{"formula": "AgLi₃Cl₄", "sg": "#160", "case": "+2% biaxial strain in the (0001) plane, other dimensions held", "xc": "BLYP", "calculated band gap [eV]": 2.8}
{"formula": "ZrGaH", "sg": "Pnma", "xc": "r2SCAN", "orbital-resolved DOS at EF for Zr 4d (eV⁻¹ per Zr atom)": 0.34, "orbital-resolved DOS at EF for Ga 4s (eV⁻¹ per Ga atom)": 0.008, "orbital-resolved DOS at EF for Ga 4p (eV⁻¹ per Ga atom)": 0.066, "orbital-resolved DOS at EF for H 1s (eV⁻¹ per H atom)": 0.006}
{"formula": "wurtzite-derived cadmium germanium nitride", "xc": "r2SCAN+SOC", "relaxation-time-normalized electrical conductivity of the undoped crystal parallel to the a axis at 900 K [×10¹⁸ per Ω m s]": 0.0020, "conductivity-to-relaxation-time ratio (undoped, b direction, 900 K) [×10¹⁸ per Ω m s]": 0.0020, "σcc/τ at zero doping and T = 900 K [×10¹⁸ per Ω m s]": 0.0022}
{"formula": "ZnRu₆V₅", "sg": "#71", "case": "99Ru Mössbauer spectrum", "xc": "r2SCAN", "average Mössbauer isomer shift (IS) referenced to ruthenium metal [mm/s]": -0.01}
{"formula": "dialuminum triselenide (Al₂Se₃)", "sg": "#9", "case": "Se-on-Al antisite defect, site 4a at 0 0.07 0", "xc": "DD-RSH-CAM", "remark": "further charges may be stable", "E(-/0) - E_VBM [eV]": 0.89, "E_CBM - E(-/0) [eV]": 2.60, "E(3-/-) - E_VBM [eV]": 2.18, "E_CBM - E(3-/-) [eV]": 1.31}
{"formula": "IrSnS₄", "sg": "#11", "xc": "r2SCAN+rVV10", "volume per atom [Å^3/atom]": 19}
{"formula": "IrInSr₂O₆", "sg": "#225", "xc": "r2SCAN", "enthalpy of formation [eV atom⁻¹]": -2.0}
{"formula": "SnLi₄SiS₆", "sg": "#1", "case": "+1.5% uniaxial strain along [100]", "xc": "HSE06", "longest S–X distance (X = first-shell neighbor) [Å]": 2.600, "mean ε_trans [%]": -0.440}
{"formula": "erbium digermanate (Er₂Ge₂O₇)", "sg": "#92", "xc": "r2SCAN", "remark": "4f levels left out", "linear pressure coefficient of Eg [meV/GPa]": 36.9, "calculated band gap volume deformation potential [eV]": -5.77, "calculated dE_g^dir/d ln V [eV]": -5.77, "bulk modulus of elasticity [GPa]": 157}
{"formula": "Ti₃RhBa₄O₁₂", "sg": "#156", "xc": "r2SCAN", "volume per atom [Å^3/atom]": 13}
{"formula": "TaIr2Ni", "sg": "P4/mmm", "xc": "PET-OMat-S (machine-learned potential)", "G_Hill [GPa]": 143.3, "E_VRH [GPa]": 364.9, "C11 [GPa]": 407.0, "C12 [GPa]": 186.9, "C13 [GPa]": 205.2, "C33 [GPa]": 407.3}
{"formula": "MgSr₅Ba₂", "sg": "#55", "xc": "r2SCAN", "calculated band gap [eV]": 0.0}
{"formula": "GeS", "sg": "P4/nmm", "case": "holes", "xc": "r2SCAN+SOC", "remark": "The undoped crystal's own electrons and holes change the coefficient by 10 μV/K or more up to 10¹⁸ per cm³ at 900 K, and the second set's often at heavier doping and lower temperature too. Those values hang on the gap, and on giving electrons and holes the same relaxation time. r2SCAN usually makes a gap too narrow. HSE06 gives these bands a gap of 1.13 eV", "(S²σ/τ)_max at T = 300 K [×10¹⁰ W/(m K² s)]": 32, "(S²σ/τ)_max at T = 600 K [×10¹⁰ W/(m K² s)]": 86, "(S²σ/τ)_max at T = 900 K [×10¹⁰ W/(m K² s)]": 140}
{"formula": "Al₂Cu₂Te₃Se", "sg": "#5", "xc": "r2SCAN+rVV10", "constant-volume specific heat capacity at 298 K [J/(g K)]": 0.290}
{"formula": "cubic tricesium antimonide", "experimental value": "density = 4.4 g/cm³ (cubic)", "xc": "r2SCAN+rVV10", "E_above_hull [meV per atom]": 5, "E_coh per atom [eV atom⁻¹]": 1.86, "ρ_calc [g/cm3]": 4.61, "formation energy with SOC [eV atom⁻¹]": -0.575}
{"formula": "Zn₃MgSe₄", "sg": "#121", "xc": "HSE06", "volume per atom [Å^3/atom]": 24}